First-principles data

Q: What does HSE03 give for AlHf2Si2 (space group Immm) (+0.8% biaxial strain parallel to (010))?
A: The atomic volume is 16.8 Å3/atom.

Q: What does HSEsol give for TiSm8Cs8Ge7Se32 (space group P1)?
A: The atomic volume is 31.0 Å3/atom.